Within r2SCAN with independent particles and HSE06's gap, at long wavelengths, corundum-type Mg4Ta2O9 (on the r2SCAN structure) is found to have an optical index n of 1.89 and a birefringence δ of 0.0566.